Computed values

| formula | symmetry | system | functional | result |
|---|---|---|---|---|
| PuAgRbS$_{3}$ | Cmcm, orthorhombic | - | hybrid DFT (HSE06) | calculated bandgap energy 1.4 eV |
| Y2Pt4Ga3Si | P-4m2 | - | DFT (r2SCAN) | mean Bader atomic volume of yttrium 15.4 Å^3; mean Bader atomic volume of platinum 23.9 Å^3; mean Bader atomic volume of gallium 13.4 Å^3; mean Bader atomic volume of silicon 13.0 Å^3 |
| CaCdAsH | R-3m | - | DFT (r2SCAN) | DOS effective mass m$_{d}$* of the conduction band 1.6 mₑ; effective density of states at the conduction band edge at 300 K 5e+19 cm^-3; splitting between the lowest and second-lowest conduction bands 0.68 eV; hole effective mass 0.41 mₑ; hole DOS effective mass 0.90 mₑ; effective density of states in the valence band at 300 K 2.1e+19 cm^-3 |
| Sn$_{2}$Ru$_{2}$LaCa | P4mm, tetragonal | +3% biaxial strain in the (001) plane | hybrid DFT (HSE06) | lowest zone-center optical phonon frequency (negative if imaginary) 77.48 1/cm |
| UAc$_{2}$Tl$_{2}$S$_{6}$ | C2/m, monoclinic | - | r2SCAN+rVV10 | unsigned on-site spin magnetic moment (U, w/ SOC) 1.78 μB |
| TiLi$_{2}$Na$_{2}$Se$_{4}$ | I$\bar{4}$2m, tetragonal | - | r2SCAN+rVV10 shifted to the HSE06 gap | direct optical absorption onset E$_{onset}$ at 1 μm⁻¹ 3.41 eV; calculated E$_{onset}$ − E$_{g}$ 0.22 eV; direct optical absorption onset E$_{onset}$ at 10 μm⁻¹ 3.52 eV; direct optical absorption coefficient α at λ = 589 nm 0.00 per μm; maximum theoretical PV efficiency for a 0.5-micrometer-thick absorber (direct absorption only) 1.5 % |
| BeMgCsCl$_{5}$ | P1, triclinic | - | DFT-PBEsol | low-frequency dielectric constant 6 |
| SnCu$_{5}$Th | Pnma, orthorhombic | - | DFT (r2SCAN) | DOS(E$_{F}$) (with SOC) 0.29 per eV per atom |
| SrLiBO$_{3}$ (010) surface | P2$_{1}$/c, monoclinic | top layer O, then Li, from the bulk band edges | DFT (r2SCAN) | surface ionisation energy 5.7 eV |
| IrFe$_{3}$Si$_{4}$ | R3, rhombohedral | - | DFT (r2SCAN) | DOS(E$_{F}$) (with SOC) 0.47 per eV per atom; spin-orbit-corrected cohesive energy E$_{coh}$ 5.21 eV per atom |
| CuZnPtO4 | Imma | - | DFT (r2SCAN) | NN Cu–O separation 1.97 Å; NN Zn–O separation 1.99 Å; NN Pt–O separation 2.02 Å |
| γ-Si3N4 | Fd-3m | holes | r2SCAN+SOC | Seebeck coefficient (1e+18 cm⁻³ doping, 300 K) 726 uV/K; Seebeck coefficient (1e+19 cm⁻³ doping, 300 K) 527 uV/K; Seebeck coefficient (1e+20 cm⁻³ doping, 300 K) 330 uV/K; Seebeck coefficient (1e+21 cm⁻³ doping, 300 K) 140 uV/K |